Computed values

r²SCAN+rVV10 run on sodium barium silver telluride (Na3Ba2AgTe4) [P-3m1] finished: total magnetic moment per formula unit = 0.00 μB
r²SCAN run on Ni2GeSb [Pmmn] finished: total magnetic moment per formula unit = 0.00 μB
r²SCAN+D4 run on GeAs2Te4 [R-3m] finished: total magnetic moment per formula unit = 0.00 μB
r²SCAN+rVV10 run on PbGeS2 [Pmn2_1] finished: total magnetic moment per formula unit = 0.00 μB
r²SCAN+rVV10 run on titanium disulfide [Pnma] finished: total magnetic moment per formula unit = 0.00 μB
optB86b-vdW run on europium phosphate [P2_1/c] finished: total magnetic moment per formula unit = 6.0 μB
PBEsol run on rutile VO2 [P42/mnm] finished: total magnetic moment per formula unit = 0.99 μB
r²SCAN run on manganese zinc silicide (Mn5Zn2Si) [I4/mmm] (remark: the magnetic order is undecided) finished: total magnetic moment per formula unit = 7.53 μB
r²SCAN+rVV10 run on AgMoSbS [R3m] finished: total magnetic moment per formula unit = 0.00 μB
r²SCAN run on intermetallic Fe6CoZn [P4/mmm] finished: total magnetic moment per formula unit = 17.8 μB
r²SCAN run on KScO2 [I-42d] finished: total magnetic moment per formula unit = 0.00 μB
r²SCANh run on scheelite-type barium molybdate finished: total magnetic moment per formula unit = 0.00 μB
r²SCAN run on Zr8Ge7MoO32 [I-4] finished: total magnetic moment per formula unit = 0.00 μB
r²SCAN+U run on Mn4SiO10 [P42/m] finished: total magnetic moment per formula unit = 0.00 μB
r²SCAN+rVV10 run on LaAg3SnO5 [P21] finished: total magnetic moment per formula unit = 0.00 μB
r²SCAN run on haydeeite (Cu3MgO6H6Cl2) finished: total magnetic moment per formula unit = 3.00 μB
r²SCAN run on MnPdTe2 [R3m] finished: total magnetic moment per formula unit = 3.75 μB
HSE06 run on potassium indium telluride (KInTe2) [I4/mcm] finished: total magnetic moment per formula unit = 0.00 μB
r²SCAN run on Nb2TiVS8 [Cm] (remark: another spin order may be lower) finished: total magnetic moment per formula unit = 1.95 μB
r²SCAN+rVV10 run on gallium(III) selenide [R-3m] finished: total magnetic moment per formula unit = 0.00 μB
r²SCAN run on intermetallic Y3Pd [Pnma] finished: total magnetic moment per formula unit = 0.7 μB
HSE06 run on barium calcium molybdenum oxide (BaCaMo2O8) [I-4] finished: total magnetic moment per formula unit = 0.00 μB
rSCAN run on cobalt ferrite [F-43m] (remark: another spin order may be lower) finished: total magnetic moment per formula unit = 9.76 μB
r²SCAN+rVV10 run on TlGa3B4O12 [P2_1/c] finished: total magnetic moment per formula unit = 0.00 μB
r²SCAN run on manganese gallium boride (MnGaB) [C2/m] finished: total magnetic moment per formula unit = 1.2 μB
PBEsol run on UNiAs2 [P4/nmm] finished: total magnetic moment per formula unit = 0.00 μB
r²SCAN+D4 run on intermetallic TaW6 [R-3m] finished: total magnetic moment per formula unit = 0.00 μB
optB86b-vdW run on tin monoxide [Cmce] finished: total magnetic moment per formula unit = 0.00 μB
r²SCAN run on barium yttrium silver sulfide (BaYAgS3) [Cmcm] finished: total magnetic moment per formula unit = 0.00 μB
r²SCAN run on Sr2Al8C7 [R-3m] finished: total magnetic moment per formula unit = 0.00 μB
r²SCAN run on intermetallic ScCoGa3 [Pm-3m] finished: total magnetic moment per formula unit = 0.3 μB
r²SCAN run on thallium copper palladium sulfide (TlCu6Pd25S14) [Cm] finished: total magnetic moment per formula unit = 0.00 μB